Simulation summary

GGA-PBE run on rocksalt ScN finished: cell volume V (Z = 4) = 92.23 Å³
r²SCAN run on orthorhombic PdZn₅ [Pmmn] finished: cell volume (12 atoms) = 166.8 Å³, volume per atom = 13.90 Å³
r²SCAN run on orthorhombic LaFeO3 [Pnma] finished: cell volume V (Z = 4) = 246.0 Å³, volume per atom = 12.30 Å³
r²SCAN run on orthorhombic In₂GaAlO₆ [Pna2₁] finished: volume of the unit cell = 467.6 Å³, number of formula units Z = 4
r²SCAN run on V4CrRh [P4/nmm] finished: unit-cell volume = 157.7 Å³, number of formula units Z = 2
r²SCAN run on tetragonal Rb₃Ag₂F₆ [I4/mmm] finished: unit cell volume (22 atoms) = 420.9 Å³, volume per atom = 19.13 Å³
r²SCAN+rVV10 run on tetragonal Na₂PdF₄ [I4/mmm] finished: cell volume (14 atoms) = 183.1 Å³, volume per atom = 13.08 Å³
MACE-MPA-0 (machine-learned potential) run on cubic MgGa₅O₈ [F4̄3m] finished: unit cell volume (56 atoms) = 610.8 Å³
GGA-PBEsol run on monoclinic InGaAsSb [Pm] finished: cell volume V = 226.9 Å³, number of formula units Z = 2
GGA-PBEsol run on trigonal CsHf₂N₃ [P3̄m1] finished: unit cell volume (Z = 1) = 89.00 Å³, volume per atom = 14.83 Å³
r²SCAN+U+rVV10 run on orthorhombic Fe₂O₂(OH)Cl [Pmn2₁] finished: unit cell volume (Z = 2) = 180.6 Å³
MACE-MPA-0 (machine-learned potential) run on monoclinic CoPd₂Fe [Cm] finished: volume of the conventional unit cell (Z = 2) = 110.4 Å³, volume per atom = 13.80 Å³
AM05 run on Ti4MnPd3 [P4/mmm] finished: cell volume (8 atoms) = 115.7 Å³
GGA-PBEsol run on trigonal Be₄Zn₂Se₅Te [P3m1] finished: unit-cell volume = 235.3 Å³, number of formula units Z = 1
PET-OMat-S (machine-learned potential) run on Pt2ZnGa2 [P4/mbm] finished: unit cell volume = 161.8 Å³, number of formula units Z = 2
GGA-PBEsol run on rhombohedral CoNiCu₃ [R3m] finished: volume of the conventional unit cell (hexagonal axes, 15 atoms) = 163.5 Å³, volume per atom = 10.90 Å³
GGA-PBE run on orthorhombic Sc₂O₃ [Immm] finished: conventional cell volume = 127.7 Å³, number of atoms in the cell = 10
rev-vdW-DF2 run on Sr2SeI2 [C2/m] finished: cell volume V (Z = 2) = 385.4 Å³
r²SCAN+rVV10 run on monoclinic Te₆ICl₂ [Cm] finished: cell volume V (36 atoms) = 1235 Å³, volume per atom = 34.30 Å³
PET-OMat-S (machine-learned potential) run on cubic CrReO₄ [P4̄3m] finished: cell volume (6 atoms) = 88.11 Å³
GAM run on trigonal CoAgSb₂ [P3̄m1] finished: volume of the conventional unit cell = 84.99 Å³, number of formula units Z = 1
PET-OMat-S (machine-learned potential) run on rhombohedral ordered HfSi₁.₅Ge₂.₅ [R3m] finished: unit cell volume (hexagonal axes) = 731.7 Å³, number of atoms in the cell = 30
PET-OMat-S (machine-learned potential) run on Pb2MgZn3S6 [Pm] finished: volume of the conventional unit cell = 284.4 Å³, number of formula units Z = 1, volume per atom = 23.70 Å³
PET-OMAD-S (machine-learned potential) run on tetragonal Y₂IrIn [P4/mmm] finished: unit cell volume (4 atoms) = 90.54 Å³